DFT results

Q: What does Stillinger-Weber (force field) give for HgSSe2Zn2 (No. 119)?
A: The elastic stiffness c44 is 35.02 GPa, the Poisson's ratio from the Hill-averaged bulk and shear moduli is 0.326, the longitudinal acoustic velocity (polycrystalline average) is 4.138 km s⁻¹, the polycrystalline transverse sound velocity is 2.104 km s⁻¹ and the elastic Debye temperature θ_D is 245.0 K.

Task: estimate the PET-OMat-S (machine-learned potential) result for Zn2SnSe4 (I-42m).
Answer: elastic stiffness c44 25.54 GPa, Poisson's ratio from the Hill-averaged bulk and shear moduli 0.246, longitudinal acoustic velocity (polycrystalline average) 3.275 km s⁻¹, polycrystalline transverse sound velocity 1.901 km s⁻¹ and elastic Debye temperature θ_D 209.8 K

Task: estimate the MACE-MPA-0 (machine-learned potential) result for CsNa2SbSe4 (No. 121).
Answer: elastic stiffness c44 7.96 GPa, Poisson's ratio from the Hill-averaged bulk and shear moduli 0.284, longitudinal acoustic velocity (polycrystalline average) 2.736 km s⁻¹, polycrystalline transverse sound velocity 1.503 km s⁻¹ and elastic Debye temperature θ_D 151.8 K

Q: What does PET-OMAD-S (machine-learned potential) give for GeSn11 (No. 157)?
A: The elastic stiffness c44 is 14.97 GPa, the Poisson's ratio from the Hill-averaged bulk and shear moduli is 0.315, the Vickers hardness predicted by an empirical model is 2.597 GPa, the longitudinal acoustic velocity (polycrystalline average) is 3.352 km s⁻¹, the polycrystalline transverse sound velocity is 1.743 km s⁻¹ and the elastic Debye temperature θ_D is 179.8 K.

Task: estimate the r2SCAN result for AlFeMn6O2 (No. 225).
Answer: elastic stiffness c44 81.53 GPa, maximum local spin moment 3.378 μ_B, Poisson's ratio from the Hill-averaged bulk and shear moduli 0.208, longitudinal acoustic velocity (polycrystalline average) 5.637 km s⁻¹, polycrystalline transverse sound velocity 3.423 km s⁻¹ and elastic Debye temperature θ_D 485.4 K

Q: What does SevenNet-l3i5+D3(BJ) (machine-learned potential) give for CaN2Sn2 (No. 166) (remark: doubtful: it relaxed to a cell whose proportions differ from the given one's by over 8%)?
A: The elastic stiffness c44 is 8.63 GPa and the Poisson's ratio from the Hill-averaged bulk and shear moduli is 0.388.

Q: What does EAM (force field) give for Pd5Cu (P-6m2)?
A: The elastic stiffness c44 is 34.47 GPa, the Poisson's ratio from the Hill-averaged bulk and shear moduli is 0.380, the longitudinal acoustic velocity (polycrystalline average) is 4.615 km s⁻¹, the polycrystalline transverse sound velocity is 2.029 km s⁻¹ and the elastic Debye temperature θ_D is 280.0 K.

Q: What does PET-OMAD-S (machine-learned potential) give for Hf2GaC (P63/mmc)?
A: The elastic stiffness c44 is 94.49 GPa, the Poisson's ratio from the Hill-averaged bulk and shear moduli is 0.223, the longitudinal acoustic velocity (polycrystalline average) is 4.701 km s⁻¹, the polycrystalline transverse sound velocity is 2.808 km s⁻¹ and the elastic Debye temperature θ_D is 367.6 K.

Task: estimate the r2SCAN result for CsF6Rb2Rh (No. 148).
Answer: elastic stiffness c44 6.30 GPa, highest Gamma-point phonon wavenumber of the calculated cell 520.8 cm⁻¹, Cs3RhF6–Rb3RhF6 mixing energy (R-3 endmembers as reference) 20.11 meV/atom, Poisson's ratio from the Hill-averaged bulk and shear moduli 0.408, longitudinal acoustic velocity (polycrystalline average) 3.022 km s⁻¹ and polycrystalline transverse sound velocity 1.192 km s⁻¹

Q: What does PET-OMat-S (machine-learned potential) give for CaNRhSi (No. 129)?
A: The elastic stiffness c44 is 62.11 GPa, the Poisson's ratio from the Hill-averaged bulk and shear moduli is 0.305, the longitudinal acoustic velocity (polycrystalline average) is 6.190 km s⁻¹, the polycrystalline transverse sound velocity is 3.276 km s⁻¹ and the elastic Debye temperature θ_D is 432.9 K.

Q: What does MACE-MPA-0 (machine-learned potential) give for YInSTe (R3m)?
A: The elastic stiffness c44 is 3.05 GPa, the Poisson's ratio from the Hill-averaged bulk and shear moduli is 0.261, the longitudinal acoustic velocity (polycrystalline average) is 2.321 km s⁻¹, the polycrystalline transverse sound velocity is 1.320 km s⁻¹ and the elastic Debye temperature θ_D is 138.7 K.

Q: What does PET-OMat-S (machine-learned potential) give for CuIn9Ni5 (No. 157)?
A: The elastic stiffness c44 is 45.58 GPa, the Poisson's ratio from the Hill-averaged bulk and shear moduli is 0.289, the longitudinal acoustic velocity (polycrystalline average) is 4.142 km s⁻¹, the polycrystalline transverse sound velocity is 2.255 km s⁻¹ and the elastic Debye temperature θ_D is 283.6 K.

Task: estimate the PET-OMAD-S (machine-learned potential) result for NSiTi2 (No. 166).
Answer: elastic stiffness c44 45.42 GPa, Poisson's ratio from the Hill-averaged bulk and shear moduli 0.336, longitudinal acoustic velocity (polycrystalline average) 7.562 km s⁻¹, polycrystalline transverse sound velocity 3.759 km s⁻¹ and elastic Debye temperature θ_D 546.4 K

Q: What does PBEsol give for Sr3PdAl3Ge2 (P-62m)?
A: The elastic stiffness c44 is 56.49 GPa, the Poisson's ratio from the Hill-averaged bulk and shear moduli is 0.239, the longitudinal acoustic velocity (polycrystalline average) is 4.725 km s⁻¹, the polycrystalline transverse sound velocity is 2.767 km s⁻¹ and the elastic Debye temperature θ_D is 324.3 K.

Q: What does SevenNet-l3i5+D3(BJ) (machine-learned potential) give for Ga2GeO6Zn (No. 146) (at the lattice parameters of ZnIn2GeO6)?
A: The elastic stiffness c44 is 21.30 GPa, the Poisson's ratio from the Hill-averaged bulk and shear moduli is 0.071, the longitudinal acoustic velocity (polycrystalline average) is 3.893 km s⁻¹, the polycrystalline transverse sound velocity is 2.645 km s⁻¹ and the elastic Debye temperature θ_D is 380.8 K.

Task: estimate the PET-MAD-S 1.6 (machine-learned potential) result for C6Ge3Ta2Ti (No. 156).
Answer: elastic stiffness c44 69.34 GPa, Poisson's ratio from the Hill-averaged bulk and shear moduli 0.277, longitudinal acoustic velocity (polycrystalline average) 6.368 km s⁻¹, polycrystalline transverse sound velocity 3.534 km s⁻¹ and elastic Debye temperature θ_D 499.1 K

Q: What does PET-OMat-S (machine-learned potential) give for CoNi2PtSi5 (No. 156)?
A: The elastic stiffness c44 is 45.46 GPa, the Poisson's ratio from the Hill-averaged bulk and shear moduli is 0.405, the longitudinal acoustic velocity (polycrystalline average) is 5.274 km s⁻¹, the polycrystalline transverse sound velocity is 2.108 km s⁻¹ and the elastic Debye temperature θ_D is 297.6 K.

Q: What does SevenNet-l3i5 (machine-learned potential) give for La2MnIr4As3 (P-4m2) (remark: not the ground state)?
A: The elastic stiffness c44 is 38.20 GPa, the Poisson's ratio from the Hill-averaged bulk and shear moduli is 0.375, the longitudinal acoustic velocity (polycrystalline average) is 3.893 km s⁻¹, the polycrystalline transverse sound velocity is 1.743 km s⁻¹ and the elastic Debye temperature θ_D is 219.7 K.

Q: What does EAM (force field) give for CoNi3Pd (No. 160)?
A: The elastic stiffness c44 is 52.22 GPa, the Poisson's ratio from the Hill-averaged bulk and shear moduli is 0.332, the longitudinal acoustic velocity (polycrystalline average) is 5.057 km s⁻¹, the polycrystalline transverse sound velocity is 2.535 km s⁻¹ and the elastic Debye temperature θ_D is 370.6 K.

Q: What does PET-OMAD-S (machine-learned potential) give for ordered Cs0.5Rb0.5Te0.5Se0.5 (No. 156)?
A: The elastic stiffness c44 is 7.26 GPa, the Poisson's ratio from the Hill-averaged bulk and shear moduli is 0.275, the longitudinal acoustic velocity (polycrystalline average) is 2.358 km s⁻¹, the polycrystalline transverse sound velocity is 1.314 km s⁻¹ and the elastic Debye temperature θ_D is 124.3 K.

Q: What does SevenNet-l3i5 (machine-learned potential) give for Nb2CuC (P63/mmc)?
A: The elastic stiffness c44 is 86.46 GPa, the Poisson's ratio from the Hill-averaged bulk and shear moduli is 0.354, the longitudinal acoustic velocity (polycrystalline average) is 5.919 km s⁻¹, the polycrystalline transverse sound velocity is 2.813 km s⁻¹ and the elastic Debye temperature θ_D is 387.4 K.

Task: estimate the PBEsol result for LiTaPtCd (F-43m).
Answer: elastic stiffness c44 109.5 GPa, Poisson's ratio from the Hill-averaged bulk and shear moduli 0.312, longitudinal acoustic velocity (polycrystalline average) 4.418 km s⁻¹, polycrystalline transverse sound velocity 2.310 km s⁻¹ and elastic Debye temperature θ_D 308.4 K

Task: estimate the PET-MAD-S 1.6 (machine-learned potential) result for ordered InP0.5As0.5 (No. 156).
Answer: elastic stiffness c44 22.93 GPa, Poisson's ratio from the Hill-averaged bulk and shear moduli 0.301, Vickers hardness predicted by an empirical model 4.174 GPa, longitudinal acoustic velocity (polycrystalline average) 4.346 km s⁻¹, polycrystalline transverse sound velocity 2.317 km s⁻¹ and elastic Debye temperature θ_D 256.7 K

Task: estimate the PET-OMAD-S (machine-learned potential) result for InAlO3 (R-3).
Answer: elastic stiffness c44 86.94 GPa, Poisson's ratio from the Hill-averaged bulk and shear moduli 0.293, longitudinal acoustic velocity (polycrystalline average) 7.288 km s⁻¹, polycrystalline transverse sound velocity 3.946 km s⁻¹ and elastic Debye temperature θ_D 597.4 K

Task: estimate the MACE-MPA-0 (machine-learned potential) result for Ag3Mg4 (No. 139).
Answer: elastic stiffness c44 40.70 GPa, Poisson's ratio from the Hill-averaged bulk and shear moduli 0.328, longitudinal acoustic velocity (polycrystalline average) 3.855 km s⁻¹, polycrystalline transverse sound velocity 1.950 km s⁻¹ and elastic Debye temperature θ_D 243.6 K

Q: What does PET-OMat-S (machine-learned potential) give for CuPd2Sn2 (No. 164)?
A: The elastic stiffness c44 is 28.08 GPa, the Poisson's ratio from the Hill-averaged bulk and shear moduli is 0.414, the longitudinal acoustic velocity (polycrystalline average) is 3.595 km s⁻¹, the polycrystalline transverse sound velocity is 1.374 km s⁻¹ and the elastic Debye temperature θ_D is 173.9 K.

Q: What does PBEsol give for rock-salt YSe (Fm-3m)?
A: The elastic stiffness c44 is 14.32 GPa, the Poisson's ratio from the Hill-averaged bulk and shear moduli is 0.325, the longitudinal acoustic velocity (polycrystalline average) is 4.714 km s⁻¹, the polycrystalline transverse sound velocity is 2.401 km s⁻¹ and the elastic Debye temperature θ_D is 281.9 K.

Q: What does PET-OMat-S (machine-learned potential) give for Ag4S4Ti (No. 121)?
A: The elastic stiffness c44 is 11.34 GPa, the highest Gamma-point phonon wavenumber of the calculated cell is 363.5 cm⁻¹, the Poisson's ratio from the Hill-averaged bulk and shear moduli is 0.342, the longitudinal acoustic velocity (polycrystalline average) is 3.618 km s⁻¹, the polycrystalline transverse sound velocity is 1.775 km s⁻¹ and the elastic Debye temperature θ_D is 210.1 K.

In the lab, K (Im-3m) shows a C44 of 1.88 GPa (single crystal, 298 K, adiabatic).
Task: estimate the LAK result for bcc K (remark: from a calculation that gave no moduli).
Answer: elastic stiffness c44 2.4 GPa and elastic stiffness c66 2.4 GPa

Task: estimate the PET-OMat-S (machine-learned potential) result for AlLa2Ni2Si (No. 99).
Answer: elastic stiffness c44 12.04 GPa, Poisson's ratio from the Hill-averaged bulk and shear moduli 0.332, longitudinal acoustic velocity (polycrystalline average) 3.756 km s⁻¹, polycrystalline transverse sound velocity 1.883 km s⁻¹ and elastic Debye temperature θ_D 228.2 K